Calculated properties

| Formula | Symmetry | Functional | E_form [eV/atom] |
|---|---|---|---|
| D03 Ti3Nb | - | r2SCAN | 0.06 |
| SrMgSi | P42/mmc | SevenNet-0 (machine-learned potential) | -0.15 |
| CsGdCoO3 | Cmcm | r2SCAN+U | -2.32 |
| KCeI4 | C2/m | r2SCAN+rVV10 | -1.62 |